r2SCAN+U predicts that NpMnF6 in Fm-3m has an energy above the convex hull of 31 meV/atom, a ρ of 4.31 g/cm^3 and a formation energy with SOC of -3.586 eV/atom.
r2SCAN+rVV10 gives In2PbBr4 in C2/m an energy above the convex hull of 41 meV/atom, an E_coh of 2.89 eV/atom, a ρ of 5.47 g/cm^3 and a formation energy with SOC of -0.795 eV/atom.